Calculated properties

monoclinic Zn₂KAsH₂ (space group P2₁/m) | r2SCAN meta-GGA | electron effective mass along b 0.19 mₑ | me* at 4° from [101] 1.1 mₑ | me* at 4° from [101̄] 21 mₑ
tetragonal MnCaF₄ (space group P4/nbm) | r2SCAN+U | conduction-band effective mass parallel to the ab plane 0.55 mₑ | electron effective mass along the c axis 0.56 mₑ
triclinic ZnAgNa₂F₈ (space group P1̄) | r2SCAN meta-GGA | electron effective mass along the c axis 28 mₑ
tetragonal Pd₂OF₂ (space group I4₁/amd) | r2SCAN meta-GGA | conduction-band effective mass parallel to the ab plane 6.3 mₑ | electron effective mass along the c axis 1.4 mₑ
monoclinic Ta₂Mg₃CaN₆ (space group C2/m) | r2SCAN meta-GGA | electron effective mass along b 0.25 mₑ | electron effective mass along the c axis 0.34 mₑ | electron effective mass perpendicular to the bc plane 2.9 mₑ
monoclinic C₇H₁₀F₆O₃ (space group P2₁) | r2SCAN+rVV10 | effective electron mass at 13° to the a* axis 1.0 mₑ | electron effective mass along b 1.5 mₑ | electron effective mass me* at 13° from c 2.5 mₑ
triclinic Zn₆VO₁₆P₃ (space group P1) | r2SCAN meta-GGA | me*[100] 4.0 mₑ
Re4Si7 (space group Cm) | r2SCAN meta-GGA | electron effective mass me* at 27° from the (001) normal 0.26 mₑ | electron effective mass along b 0.57 mₑ | me* at 7° from [101̄] 1.1 mₑ
rhombohedral Al₂TlKBr₈ (space group R3̄) | r2SCAN+rVV10 | conduction-band effective mass parallel to the ab plane 1.9 mₑ | electron effective mass along the c axis 8.1 mₑ
monoclinic ReCdO₄Br (space group C2/m) | r2SCAN meta-GGA | electron effective mass along b 2.4 mₑ | electron effective mass me* at 6° from c 6.0 mₑ | effective electron mass at 6° to the a* axis 16 mₑ
tetragonal PdHgRb₂Br₆ (space group I4/mmm) | r2SCAN+rVV10 | conduction-band effective mass parallel to the ab plane 2.0 mₑ | electron effective mass along the c axis 0.15 mₑ
orthorhombic lanthanum yttrium oxide (space group Imma) | r2SCAN meta-GGA | electron effective mass along b 0.50 mₑ | me*[100] 1.9 mₑ | electron effective mass along the c axis 1.9 mₑ
trigonal MnTlSbCl₆ (space group P312) | r2SCAN+U+rVV10 | conduction-band effective mass parallel to the ab plane 1.4 mₑ | electron effective mass along the c axis 0.99 mₑ
tetragonal TiCoMg₃₀O₃₂ (space group P4/mmm) | r2SCAN+U | electron effective mass along the c axis 5.5 mₑ
orthorhombic Rb₂TeOF₄ (space group Cmcm) | r2SCAN meta-GGA | me*[100] 1.6 mₑ | electron effective mass along b 2.1 mₑ | electron effective mass along the c axis 2.4 mₑ
orthorhombic CaP₄O₁₁ (space group Cmce) | r2SCAN meta-GGA | me*[100] 0.56 mₑ | electron effective mass along the c axis 0.59 mₑ | electron effective mass along b 0.64 mₑ